Simulation summary

At the r²SCAN level, Mg₂Sc₂Pt₃ intermetallic in R3̄m (+3% biaxial strain in the (0001) plane) shows a lattice strain perpendicular to the (0001) planes of -2.495 %.